Simulation summary

When Mg3Pt7 in C2/m, monoclinic is calculated with r²SCAN, the cell volume V is 305.8 Å³, the number of atoms in the cell is 20 and the volume per atom is 15.29 Å³.
We ran revPBE on Mg2Si in Fm-3m, cubic and found that its cell volume V (Z = 4) is 263.3 Å³.
When Li4Fe3GaO8 in P-4m2, tetragonal is calculated with r²SCAN+U, the cell volume V (16 atoms) is 142.2 Å³.
When ScLiHfSe4 in Imma, orthorhombic is calculated with MACE-MPA-0+D3(BJ) (machine-learned potential), the cell volume V is 664.3 Å³ and the number of formula units Z is 4.
When Pb2Cd3S4Se in R3m, rhombohedral is calculated with r²SCAN, the cell volume V (hexagonal axes) is 890.2 Å³ and the number of formula units Z is 3.
We ran r²SCAN on Mg4Ta6Mo6InGeC9 in Cm, monoclinic and found that its cell volume V (54 atoms) is 745.7 Å³ and its volume per atom is 13.81 Å³.
We ran HISS on Ge3Si3C2 in Pmm2 and found that its cell volume V is 124.2 Å³ and its number of formula units Z is 1.
When TiCoNiAl3 in I4/mmm is calculated with GGA-PBEsol, the cell volume V is 310.0 Å³, the number of formula units Z is 4 and the volume per atom is 12.92 Å³.
We ran vdW-DF3-opt2 on Pb7Bi4Se13 in C2/m and found that its cell volume V (Z = 2) is 1409 Å³.
When BaSnGe3O9 in P-6c2, hexagonal is calculated with GGA-PBEsol, the cell volume V (Z = 2) is 428.9 Å³.
We ran HSE12s on Ga4AlP2Bi2Sb in Cm and found that its cell volume V is 521.8 Å³ and its number of atoms in the cell is 20.
When Ba2SrPbS4 in P2/m, monoclinic is calculated with PET-MAD-S 1.6 (machine-learned potential), the cell volume V is 240.1 Å³, the number of formula units Z is 1 and the volume per atom is 30.01 Å³.
We ran GGA-PBE on NbMoCN in P3m1, trigonal and found that its cell volume V (Z = 1) is 43.13 Å³ and its volume per atom is 10.78 Å³.
We ran r²SCAN on ScAgAuGa in F-43m, cubic and found that its cell volume V (16 atoms) is 280.6 Å³.
We ran MACE-MPA-0 (machine-learned potential) on CdSnN2 in R3m and found that its cell volume V (hexagonal axes, 12 atoms) is 195.2 Å³.
When Mg2Hg8S2Te7Se in Pm, monoclinic is calculated with GGA-PBEsol, the cell volume V is 635.0 Å³ and the number of atoms in the cell is 20.
When AlTi4Se4S4 in F-43m is calculated with r²SCAN, the cell volume V (Z = 4) is 1112 Å³ and the volume per atom is 21.39 Å³.
When V3Ir5 in Amm2, orthorhombic is calculated with PET-OMat-S (machine-learned potential), the cell volume V (Z = 2) is 224.1 Å³.
When Sn6Se5 in C2/m, monoclinic is calculated with PET-OMAD-S (machine-learned potential), the cell volume V (Z = 2) is 574.9 Å³.
We ran SevenNet-l3i5 (machine-learned potential) on AgInSTe in R3m, rhombohedral and found that its cell volume V (hexagonal axes, 12 atoms) is 287.8 Å³.
When AgCd2AlTe4 in I-42m, tetragonal is calculated with HSE06, the cell volume V (16 atoms) is 528.8 Å³.
We ran r²SCAN+rVV10 on K3CaY3Sc6Ni6Bi8Se3 in P3m1, trigonal and found that its cell volume V is 787.5 Å³ and its number of formula units Z is 1.
We ran HISS on TaMoCo5Al in Amm2, orthorhombic (remark: doubtful: the cell may not be fully relaxed) and found that its cell volume V is 186.5 Å³ and its number of formula units Z is 2.
When Ba2Cu2Se3 in Cm, monoclinic is calculated with r²SCAN, the cell volume V is 839.7 Å³, the number of formula units Z is 4 and the volume per atom is 29.99 Å³.